Simulation summary

- RbNaCuBr$_4$ (#2): r2SCAN+U+rVV10 mean Rb Bader volume 29.3 Å³, mean Na Bader volume 9.4 Å³, mean Cu Bader volume 14.1 Å³, mean Br Bader volume 40.0 Å³
- K₃Nd₃US₈ (R3̄m, rhombohedral): r2SCAN+rVV10 density of states effective mass for electrons 14 m0, effective density of states in the conduction band at 300 K 1.3e+21 per cm³, spacing of the two lowest conduction bands in the spin channel of the CBM 0.14 eV, hole effective mass m$_h$* 4.9 m0, hole DOS mass m$_{dh}$ 5.6 m0, effective DOS N$_v$ (T = 300 K) 3.4e+20 per cm³
- V$_2$O$_3$(SeO$_3$)$_2$ (#14), chlorine substituting for oxygen (Cl$_\text{O}$), 4e Wyckoff site, (x, y, z) = (0.06, 0.54, 0.84): r2SCAN+rVV10 with HSE06 band edges (remark: further charges may be stable) zero-phonon energy for hole capture at a centre of charge 0 2.41 eV, reorganization energy for hole capture by the q = 0 defect 0.63 eV, average phonon energy for hole capture in charge state 0 79 meV, lower bound on the Huang–Rhys factor S for hole capture in charge state 0 7.9, classical barrier height E$_b$ for nonradiative h⁺ capture at q = 0 1.27 eV, luminescence band maximum for radiative capture of a hole by the defect with charge 0 1.78 eV
- germanium-I, hole-type charge carriers: HSE06 + SOC S at carrier concentration 1e+18 cm⁻³ and T = 600 K 507 uV/K, S at carrier concentration 1e+19 cm⁻³ and T = 600 K 317 uV/K, S at carrier concentration 1e+20 cm⁻³ and T = 600 K 147 uV/K
- ordered In$_{1.5}$Ga$_{0.5}$Ge$_2$O$_7$ (#166): MACE-MPA-0 (machine-learned potential) formation energy from the elements -1.75 eV/atom
- C$_5$H$_{13}$ClN$_2$O$_2$ (#4): r2SCAN+rVV10 Cl-site V$_{zz}$ -1.73 ×10²¹ V/m², (V$_{xx}$ − V$_{yy}$)/V$_{zz}$ at the Cl site 0.39, Cl NQCC (absolute value) 3.41 MHz, frequency of the uppermost Cl NQR line 1.75 MHz
- SrIn2Ge6As2 (P-3m1): r2SCAN with spin-orbit coupling E$_{inv}$ (r2SCAN, negative for inverted bands) -0.10 eV
- FeTe$_3$O$_7$Cl (#14): r2SCAN+U+rVV10 formation energy from the elements -1.24 eV/atom
- NaRa$_3$PdO$_6$ (#167): r2SCAN meta-GGA Pd-projected spin moment magnitude from a calculation with spin-orbit coupling 0.24 μB, total spin magnetic moment with spin-orbit coupling 0.95 μB per formula unit
- Ba$_4$Ag$_3$Al (#25): r2SCAN meta-GGA real part of the dielectric function at 633 nm -5.8, ε″(633 nm) 8.4
- K$_3$NpSn$_2$Te$_6$ (#12): r2SCAN+rVV10 total DOS at the Fermi energy calculated with SOC 0.37 per eV per atom
- Ag$_3$Ga$_2$ (#164): AM05 DOS within ~0.2 eV of E$_F$ 0.254 states/eV per atom
- Sr$_2$SiS$_4$ (#11): r2SCAN meta-GGA Si-site V$_{zz}$ 0.36 ×10²¹ V/m², (V$_{xx}$ − V$_{yy}$)/V$_{zz}$ at the Si site 0.36
- K2GeF6 (P-3m1): HSE06 hybrid DFT calculated E$_{gap}$ 8.74 eV
- a-Al$_{0.8}$Sr$_{0.2}$O$_{1.4}$/4H-SiC: r2SCAN meta-GGA (remark: a learned potential made the glass) dielectric film density 3.07 g/cm³, relative permittivity of the insulating film at optical frequencies 2.59
- SrMn(CO$_3$)$_2$ (#148): r2SCAN+U stiffness matrix element C$_{11}$ 167 GPa, stiffness matrix element C$_{12}$ 75.2 GPa, stiffness matrix element C$_{13}$ 62.4 GPa, stiffness matrix element C$_{33}$ 90.1 GPa, stiffness matrix element C$_{44}$ 30.2 GPa, stiffness matrix element C$_{14}$ 17.5 GPa